formula, space group, case, theory, result
V2MoMn3, P4/mmm, -, r2SCAN, unscreened plasma frequency 4.54 eV; √⟨v_F²⟩ 3.54 ×10⁵ m/s; figure of merit ρ_0λ 9.34 ×10⁻¹⁶ Ω m²; minimum plasma frequency 4.08 eV; ħω_p (max) 4.76 eV; figure of merit ρλ along the optimal transport axis 8.56 ×10⁻¹⁶ Ω m²
In4SnTe3, I4/mcm, -, r²SCAN+rVV10, unscreened plasma frequency 1.45 eV; √⟨v_F²⟩ 6.06 ×10⁵ m/s; figure of merit ρ_0λ 148 ×10⁻¹⁶ Ω m²; minimum plasma frequency 1.31 eV; ħω_p (max) 1.52 eV; figure of merit ρλ along the optimal transport axis 136 ×10⁻¹⁶ Ω m²
Ca4Bi2O9, P-3c1, -, r2SCAN, elastic constant C11 195 GPa; elastic constant C12 96.9 GPa; elastic constant C13 67.7 GPa; elastic constant C33 154 GPa; elastic constant C44 50.6 GPa; elastic constant C14 5.0 GPa
AgNiCrF6, P-31c, -, r²SCAN+U, occupation n_4d per Ag atom 10; barycentre of the filled part of the Ag 4d band referenced to the valence band edge E_v -0.62 eV; occupation n_3d per Ni atom 8.1; barycentre of the filled part of the Ni 3d band referenced to the valence band edge E_v -3.11 eV; occupation n_3d per Cr atom 3.9; barycentre of the filled part of the Cr 3d band referenced to the valence band edge E_v -2.77 eV
Cu2Au5Ga, I4/mmm, -, r2SCAN, CIELAB lightness L* 84; CIE 1976 a* coordinate 3; CIELAB b* 5; CIELAB chroma 6
LiScS2, R-3m, electrons, HSE06 + SOC, maximum PF/τ at 300 K 13 ×10¹⁰ W/(m K² s); maximum PF/τ at 600 K 36 ×10¹⁰ W/(m K² s); maximum PF/τ at 900 K 64 ×10¹⁰ W/(m K² s)
LaAgGa, Pmma, -, r2SCAN, electric field gradient V_zz at Ga 1.71 ×10²¹ V/m²; EFG asymmetry parameter η at the Ga site 0.56; magnitude of the Ga quadrupole coupling constant 7.06 MHz; highest Ga NQR frequency 3.71 MHz
AlTaW2O8, P2/c, -, HSE06, largest sphere-integrated W moment magnitude 0.80 μB